When PtCo₃ in No. 139 is calculated with DFT-PBEsol (remark: doubtful), the magneto-crystalline anisotropy energy per atom (positive values indicate an easy axis) is -0.241 meV per atom and the MAE density (easy axis if positive) is -3.306 MJ/m³. As measured, PtCo3 (phase not stated) has a magnetic anisotropy constant of 2 MJ/m³ (298 K).